Task: estimate the r2SCAN+U shifted to the HSE06 gap result for Br$_4$ILiU [C2/m].
Answer: n (λ = 589 nm, E at 8° to a) 1.80, index of refraction along b at a wavelength of 589 nm 1.83 and index of refraction at 589 nm almost perpendicular to the ab-plane 1.86

Task: estimate the r2SCAN shifted to the HSE06 gap result for K$_3$NaO$_7$P$_2$ [C222$_1$].
Answer: refractive index n along [100] at λ = 589 nm 1.53, index of refraction along b at a wavelength of 589 nm 1.53 and refractive index for 589 nm light polarised parallel to the c-axis 1.52